{"formula": "Ta3NbSi4C8", "sg": "#119", "xc": "DFT-PBEsol", "volume of the unit cell (32 atoms) [Å³]": 391.7}
{"formula": "MgW3CN4", "sg": "R3m", "xc": "DFT-r2SCAN", "volume of the unit cell (hexagonal axes) [Å³]": 264.3, "number of formula units Z": 3}
{"formula": "2H-SnS2", "xc": "vdW-DF-cx", "volume of the unit cell (Z = 1) [Å³]": 68.22, "volume per atom [Å³]": 22.74}
{"formula": "Nb2W3Pt intermetallic", "sg": "#65", "xc": "DFT-PBEsol", "volume of the unit cell (12 atoms) [Å³]": 193.0, "volume per atom [Å³]": 16.09}